First-principles data

monoclinic Mn2ZnBa3O6 in C2 by HSE06 -> volume of the conventional unit cell (24 atoms) 415.0 Å³
orthorhombic Li3Ba in Pmmm by PBEsol -> unit-cell volume 119.3 Å³, number of atoms in the cell 4, volume per atom 29.82 Å³
1T-titanium(IV) telluride by PBE+D3(BJ) -> unit cell volume 75.37 Å³, number of atoms in the cell 3
tetragonal RhTiHf2 in P4/mmm by PET-OMat-S (machine-learned potential) -> unit cell volume (Z = 1) 73.85 Å³
orthorhombic IrBi2AgO8 in Cmmm by r2SCAN -> unit-cell volume 318.7 Å³, number of atoms in the cell 24
hexagonal SnSc4C2Se in P-6m2 by optB86b-vdW -> unit cell volume 137.7 Å³, number of atoms in the cell 8, volume per atom 17.21 Å³
Fe5Ni3B4 in Pm by SevenNet-l3i5 (machine-learned potential) -> cell volume (12 atoms) 107.3 Å³, volume per atom 8.938 Å³
BeZnPbTe3 in Cc by HSE06 -> cell volume (24 atoms) 726.5 Å³
orthorhombic Ru3Tm2Ge5 in Ibam by r2SCAN -> volume of the unit cell (40 atoms) 688.4 Å³
cubic cadmium monosulfide in F-43m by LDA -> cell volume (8 atoms) 192.2 Å³, volume per atom 24.02 Å³
HfVSi4 in Amm2 by SevenNet-l3i5 (machine-learned potential) -> unit-cell volume (Z = 2) 177.1 Å³
elpasolite Rb2KScF6 in Fm-3m by r2SCAN -> cell volume V 736.0 Å³, number of atoms in the cell 40
InGaAl2N4 in Amm2 by LDA -> cell volume (16 atoms) 184.3 Å³, volume per atom 11.52 Å³
monoclinic Au2AgCsS2 in C2/m by r2SCAN -> cell volume V (12 atoms) 363.5 Å³
orthorhombic AlAu4Cu in Cmmm by r2SCAN -> volume of the unit cell (24 atoms) 411.1 Å³
Hg2Zn4SeTe5 in P3m1 by r2SCAN -> cell volume V (12 atoms) 357.4 Å³
cubic RuCaBa2O6 in Fm-3m by r2SCAN -> conventional cell volume 580.8 Å³, number of atoms in the cell 40, volume per atom 14.52 Å³
tetragonal Al2ZnCuAu2Hf2 in P-4m2 by HSE06 -> unit-cell volume (Z = 1) 135.0 Å³
trigonal Al2Ca2S2Se3 in P-3m1 by rev-vdW-DF2 -> conventional cell volume (Z = 1) 222.8 Å³, volume per atom 24.76 Å³
WRe3 in P-6m2 by r2SCAN -> unit cell volume 60.28 Å³, number of formula units Z 1
rhombohedral Hg6AsO7B in R3 by r2SCAN -> cell volume (hexagonal axes, 45 atoms) 813.6 Å³
cubic ZnMg3O4 in Pm-3m by PBE -> volume of the conventional unit cell 78.00 Å³, number of formula units Z 1
monoclinic GaInN2 in Cm by PBEsol -> cell volume V 213.2 Å³, number of formula units Z 4, volume per atom 13.32 Å³
orthorhombic SnGa2MgN4 in Pmm2 by r²SCAN+SOC -> volume of the conventional unit cell (8 atoms) 96.41 Å³, volume per atom 12.05 Å³